Computed values

When V2AlB6 (R3m) is calculated with r2SCAN meta-GGA, the unit cell volume (hexagonal axes) is 224.4 Å³, the number of formula units Z is 3 and the volume per atom is 8.310 Å³.
We ran r2SCAN+rVV10 on H6TeO6 (P2_1/c) and found that its unit cell volume is 480.5 Å³, its number of formula units Z is 4 and its volume per atom is 9.240 Å³.
When CoIrO3 (P-1) is calculated with r2SCAN+U, the cell volume V is 462.4 Å³ and the number of formula units Z is 8.
When CuIn5S8 (F-43m) is calculated with DFT (PBE), the cell volume V is 1297 Å³ and the number of formula units Z is 4.